## Cs2PbBr4 (C2/m)
DFT (r2SCAN) results
conventional cell volume (Z = 2): 565.8 Å³

## CoNi (R-3m)
DFT (r2SCAN) results
unit cell volume (hexagonal axes): 127.1 Å³
number of atoms in the cell: 12

## rhombohedral bismuth (R-3m)
DFT (r2SCAN) results
unit cell volume (hexagonal axes, 6 atoms): 220.2 Å³
volume per atom: 36.70 Å³

## Y4Hf4N9 (Immm)
DFT (r2SCAN) results
volume of the conventional unit cell: 472.6 Å³
number of atoms in the cell: 34
volume per atom: 13.90 Å³

## Pb3ZrTi2O9 (P4/mmm)
rSCAN results
volume of the unit cell: 192.8 Å³
number of atoms in the cell: 15
volume per atom: 12.86 Å³

## PrMg2Au4 (I4/mmm)
DFT (r2SCAN) results
volume of the conventional unit cell (14 atoms): 279.4 Å³

## InSe (indium monoselenide) (I4/mcm)
DFT (PBEsol) results
unit-cell volume (16 atoms): 419.6 Å³
volume per atom: 26.23 Å³

## ZnVO3 (P-1)
r2SCAN+U results
volume of the conventional unit cell (10 atoms): 136.7 Å³

## FeCuO3 (R-3)
DFT (PBEsol) results
unit cell volume (hexagonal axes): 275.2 Å³
number of atoms in the cell: 30

## YSH (P-6m2)
DFT (r2SCAN) results
cell volume V (Z = 1): 45.49 Å³
volume per atom: 15.16 Å³

## Pr2Cu2GeSn (P-6m2)
DFT (r2SCAN) results
unit-cell volume: 139.1 Å³
number of atoms in the cell: 6

## La2TiGeO7 (Cmc21)
DFT (r2SCAN) results
unit cell volume (Z = 4): 545.8 Å³
volume per atom: 12.40 Å³

## NiRu3Si8 (Pm-3m)
DFT (PBEsol) results
conventional cell volume: 171.8 Å³
number of formula units Z: 1

## Tl3AsO4 (thallium(I) arsenate) (Imm2)
hybrid DFT (HSE06) results
volume of the unit cell: 332.2 Å³
number of atoms in the cell: 16

## WMn2B4 (Immm)
DFT (r2SCAN) results
volume of the conventional unit cell: 119.4 Å³
number of atoms in the cell: 14
volume per atom: 8.530 Å³

## Ti2VO5 (C2/c)
DFT (r2SCAN) results
cell volume V (Z = 4): 337.6 Å³

## CdZn4O2Te3 (R3m)
hybrid DFT (HSE06) results
volume of the conventional unit cell (hexagonal axes, 30 atoms): 679.5 Å³
volume per atom: 22.65 Å³

## YRuCoB2 (I-4m2)
SevenNet-l3i5 (machine-learned potential) results
unit-cell volume: 129.8 Å³
number of formula units Z: 2
volume per atom: 12.98 Å³

## Hf3ZnN (Cmcm)
r2SCAN+rVV10 results
conventional cell volume: 322.8 Å³
number of atoms in the cell: 20

## C4MnNS5 (C2/c)
rVV10 results
volume of the conventional unit cell (Z = 4): 970.0 Å³

## SbS2 (C2/m)
r2SCAN+D4 results
volume of the unit cell: 579.4 Å³
number of atoms in the cell: 24

## Ba8SrZn7As8F8 (I-4m2)
r2SCANh results
unit cell volume: 1434 Å³
number of atoms in the cell: 64

## MgCd2WO6 (R3)
r2SCANh results
volume of the unit cell (hexagonal axes): 362.1 Å³
number of formula units Z: 3
volume per atom: 12.07 Å³

## hexagonal strontium manganite (P63/mmc)
r2SCANh results
unit-cell volume (20 atoms): 230.4 Å³